compound	space group	functional	E_onset (direct absorption, α = 10/μm) [eV]	coefficient of direct absorption for 589 nm light [per μm]	ideal solar cell efficiency for a 0.5 μm thick absorber with direct absorption only [%]
ThNH	F-43m	r²SCAN shifted to the HSE06 gap	4.25	0.00	0.0
CaIn2O4	Fd-3m	r²SCAN shifted to the HSE06 gap	4.75	0.00	0.0
cubic SrF2	Fm-3m	r²SCAN shifted to the HSE06 gap	9.66	0.00	0.0
AcMn3Ga4O12	Im-3	r²SCAN+U shifted to the HSE06 gap	4.63	0.00	0.0
Cs2NaNpF6	Fm-3m	r²SCAN shifted to the HSE06 gap	4.43	0.00	0.5
ordered Rb0.25Li0.75CdF3	Im-3	r²SCAN shifted to the HSE06 gap	7.18	0.00	0.0
Tl2MnGeF6	Fm-3m	r²SCAN+U shifted to the HSE06 gap	4.82	0.00	0.8